Q: What does r2SCAN meta-GGA give for Hf₃MoZn₂ in No. 65?
A: The mean Bader charge (Hf) is 1.17 e, the mean Bader charge (Mo) is -1.42 e and the mean Bader charge (Zn) is -1.04 e.

Task: estimate the r²SCAN+U shifted to the HSE06 gap result for Li₂Ni₃O₈Rh in No. 12.
Answer: calculated onset above band gap 0.01 eV and onset of direct absorption at 10 per μm 1.28 eV

Task: estimate the r2SCAN meta-GGA result for RhTi4S8 in C2/m.
Answer: elastic constant (C46) -8.2 GPa

Q: What does PET-MAD, harmonic, on a structure that the potential relaxed and DFT didn't give for Li3In2Se4F in Cm?
A: The lowest optical phonon at Γ (negative if imaginary) by a learned potential is 8 cm⁻¹, the highest phonon at Γ without the LO shift by a learned potential is 594 cm⁻¹, the lowest phonon among the waves that double the cell (negative if imaginary) by a learned potential is 4 cm⁻¹, the most imaginary phonon (negative, or 0 if there is none) by a learned potential is 0 cm⁻¹, the top of the phonon spectrum by a learned potential is 640 cm⁻¹ and the mean phonon frequency by a learned potential is 206 cm⁻¹.

Task: estimate the r²SCAN+rVV10 result for AlTa₄Te₈ in No. 216.
Answer: band centre from the Fermi level (filled shells, Te 5p) -3.51 eV

Task: estimate the r2SCAN meta-GGA result for GeO₆Si₂ in No. 96.
Answer: calculated band gap 5.5 eV

Task: estimate the r²SCAN+SOC result for hole-type charge carriers in AsLaPd in No. 194 (remark: The undoped crystal's own electrons and holes change the coefficient by 10 μV/K or more up to 10²⁰ per cm³ at 300 K, up to 10²⁰ at 600 K and up to 10²⁰ at 900 K, and the second set's often at heavier doping and lower temperature too. Those values, of which some even have their sign reversed, hang on the overlap, and on giving electrons and holes the same relaxation time. r2SCAN can close a real gap. HSE06 gives these bands no gap).
Answer: Seebeck coefficient at 600 K (doping 1e+18 per cm³) -1 μV/K, Seebeck coefficient at 600 K (doping 1e+20 per cm³) 12 μV/K and Seebeck coefficient at 600 K (doping 1e+21 per cm³) 29 μV/K

Q: What does r²SCAN+SOC give for YCu2ScO2Se2 in P4mm (remark: The undoped crystal's own electrons and holes change the coefficient by 10 μV/K or more up to 10¹⁸ per cm³ at 900 K, and the second set's often at heavier doping and lower temperature too. Those values hang on the gap, and on giving electrons and holes the same relaxation time. r2SCAN usually makes a gap too narrow. HSE06 gives these bands a gap of 2.10 eV)?
A: The undoped Seebeck coefficient with scattering by density of states (600 K) is -228 μV/K and the undoped Seebeck coefficient with scattering by density of states (900 K) is -333 μV/K.

Task: estimate the HSE06+SOC result for Bi₂STe₂ in No. 11.
Answer: undoped Seebeck coefficient (best conducting, 300 K) -345 μV/K, undoped Seebeck coefficient (best conducting, 600 K) -269 μV/K, undoped Seebeck coefficient (best conducting, 900 K) -243 μV/K, undoped Seebeck coefficient (second, 300 K) -111 μV/K, undoped Seebeck coefficient (second, 600 K) 21 μV/K and undoped Seebeck coefficient (second, 900 K) 59 μV/K

Task: estimate the r2SCAN meta-GGA result for ordered Mg₀.₈Cd₀.₂S in No. 119 (at 600 K).
Answer: lattice thermal conductivity 5.4 W/(m K), isotopically pure lattice thermal conductivity 5.5 W/(m K), lattice thermal conductivity in 100 nm grains 3.8 W/(m K), lattice thermal diffusivity 3.1 mm²/s, isochoric heat capacity 1.73 MJ/(m³ K) and heat capacity weighted anharmonic linewidth percent of frequency 2.5

Q: What does r2SCAN meta-GGA give for HfTi2O6 in C2/m?
A: The elastic constant (C46) is 19.4 GPa.

Q: What does RPBE give for spinel-type C₄CdK₂N₄?
A: The bulk modulus is 12 GPa.